First-principles data

r2SCAN meta-GGA run on Mg3TaPt4 [P4/mmm] finished: ε′(633 nm) = -10, imaginary part of the dielectric function at 633 nm = 16
r2SCAN meta-GGA run on TiCoIn [Cmcm] finished: ε′(633 nm) = 8.9, imaginary part of the dielectric function at 633 nm = 32